Q: What does DFT (r2SCAN) give for Ti$_{3}$N$_{2}$ [P$\bar{3}$m1]?
A: The Ti 3d electron count per atom (filled states) is 2.6, the titanium 3d band centre (filled states only, Fermi level at zero) is -2.74 eV, the N 2p electron count per atom (filled states) is 4.2 and the nitrogen 2p band centre (filled states only, Fermi level at zero) is -5.61 eV.

Q: What does r²SCAN+rVV10 give for C$_{12}$H$_{8}$N$_{2}$O$_{4}$S$_{2}$ [C2/c]?
A: The C 2p electron count per atom (filled states) is 2.8, the occupied C 2p band centre relative to the VBM is -4.71 eV, the H 1s electron count per atom (filled states) is 0.7, the occupied H 1s band centre relative to the VBM is -5.77 eV, the O 2p electron count per atom (filled states) is 4.4 and the occupied O 2p band centre relative to the VBM is -3.41 eV.